Task: estimate the r2SCAN+rVV10 result for Pmn21 Cu2CdSiSe4(110) on Pmn21 Ag3PS4(110).
Answer: work of separation per unit area 0.720 J/m², d$_{min}$ (film–substrate) 2.24 Å and interface dipole (ID) 0.0716 eV

Q: What does r2SCAN+rVV10 give for cubic ZnInBi [F-43m, #216]?
A: The imaginary dielectric function ε$_{2}$ (interband only) at 3 eV is 14 and the imaginary dielectric function ε$_{2}$ (interband only) at 5 eV is 3.6.

Q: What does r2SCAN+rVV10 give for triclinic AsTeS$_{2}$ [P1, #1]?
A: The ΔE$_{hull}$ is 63 meV per atom, the cohesive energy per atom is 2.97 eV per atom, the density is 3.81 g/cm3 and the formation energy E$_{f}$ calculated with spin–orbit coupling (SOC) is -0.045 eV per atom.

Q: What does r2SCAN shifted to the HSE06 gap give for orthorhombic Zn$_{3}$(VO)$_{2}$(PO$_{4}$)$_{4}$ [Fmm2, #42]?
A: The direct absorption onset at α = 1 μm⁻¹ is 3.15 eV, the computed absorption onset relative to the band gap is 0.05 eV, the direct absorption onset at α = 10 μm⁻¹ is 3.50 eV, the α$_{direct}$ at λ = 589 nm is 0.00 per μm and the ideal solar conversion efficiency of a 0.5 micron thick PV cell without phonon-assisted absorption is 2.9 %.